DFT results

## BaTcTeO6 (P2/c)
r2SCAN results
magnetic moment: 0.00 μB/formula unit

## CaMgSb2 (Pnma)
r2SCAN results
magnetic moment: 0.00 μB/formula unit

## ReGaGe (P4/nmm)
r²SCAN+rVV10 results
net magnetic moment: 0.00 μB/formula unit

## LiMgF3 (R3c)
r²SCAN0 results
net magnetic moment: 0.00 μB/formula unit

## Zr2CdZn2 (I4/mmm)
r2SCAN results
remark: the magnetic order is undecided
net magnetic moment: 0.00 μB per formula unit

## CsMgF3 (P63/mmc)
r2SCAN results
magnetic moment per formula unit: 0.00 μB

## Na2CuAuO4 (P2/m)
r²SCAN+U results
total spin moment: 0.00 μB per formula unit

## Sc3Si2 (P4/mbm)
r2SCAN results
total magnetic moment: 0.6 μB/formula unit

## FeCo4Ga3 (P4/mmm)
PBEsol+SOC results
remark: other calculations of this phase find no net moment
total spin moment: 5.28 μB per formula unit

## carbon dioxide (R-3c)
r2SCAN results
magnetic moment: 0.00 μB/formula unit

## PdCoIn2 (Fm-3m)
PBEsol results
remark: another spin order may be lower
total spin moment: 0.85 μB/formula unit

## V2Re2Se5Te3 (P3m1)
TM results
remark: doubtful; another spin order may be lower
total magnetic moment: 2.42 μB per formula unit

## LiLaBi2 (P4/nmm)
r2SCAN results
net moment: 0.00 μB/formula unit

## NaW2O6 (P4/mmm)
r2SCAN results
net magnetic moment: 0.00 μB per formula unit

## GeTaSe4 (Pnnm)
r²SCAN+rVV10 results
net magnetic moment: 0.00 μB/formula unit

## UFeRh2 (Fm-3m)
r2SCAN results
magnetic moment: 1.47 μB/formula unit